Q: What does HSE06 hybrid DFT give for intermetallic ScZr3Ga2 (space group P-4m2, no. 115)?
A: The D(E) averaged from about 0.2 eV below to about 0.2 eV above EF is 0.550 states/eV per atom.

Q: What does r2SCAN+rVV10 give for amorphous As–Sb–Se (19 at.% As, 22 at.% Sb and 59 at.% Se) (remark: a learned potential made the glass; this method failed its lab check; its conductivities tend to be low)?
A: The κAF(100 K) is 0.144 W/m-K, the κAF(150 K) is 0.153 W/m-K, the κAF(200 K) is 0.157 W/m-K, the κAF(250 K) is 0.159 W/m-K, the κAF(400 K) is 0.161 W/m-K and the κAF(500 K) is 0.162 W/m-K.

Task: estimate the r2SCAN meta-GGA result for the hafnium titanium tin carbide HfTiSn2C4 (space group P3m1, no. 156).
Answer: average volume per atom 15.3 A^3/atom

Task: estimate the r2SCAN meta-GGA result for the silver copper sulfide AgCuS (space group Pnma, no. 62).
Answer: mean force-constant self-term for Ag 55 N/m, mean force-constant self-term for Cu 71 N/m and mean force-constant self-term for S 138 N/m

Task: estimate the r2SCAN meta-GGA result for ScMgZnSn (space group Pmmm).
Answer: bulk modulus K 69 GPa

Task: estimate the r2SCAN meta-GGA result for SrCaSbF2 (space group I4mm, no. 107).
Answer: width of the photon-energy range with hyperbolic dispersion 2.24 eV and average imaginary part of the interband relative permittivity (800–2500 nm) 0.05

Q: What does r2SCAN meta-GGA give for the (001) surface of NiPd3 (space group P4/mmm) (ending in Pd over Pd and Ni and, on the other side, ending in Pd over Ni)?
A: The average surface formation energy is 1.68 J/m2 and the average of the principal surface stresses (mean of both faces, tension positive) is 1.7 N/m.

Q: What does r2SCAN shifted to the HSE06 gap + SOC give for the lutetium bismuth oxide LuBiO3 (space group R3c, no. 161)?
A: The lowest photon energy with direct absorption coefficient α_dir ≥ 1 μm⁻¹ is 3.87 eV, the theoretical onset energy in excess of the band gap Eg is 0.12 eV, the lowest photon energy with direct absorption coefficient α_dir ≥ 10 μm⁻¹ is 3.97 eV, the α_dir(589 nm) is 0.00 per μm and the ideal solar conversion efficiency of a 0.5 micron thick PV cell without phonon-assisted absorption is 0.1 %.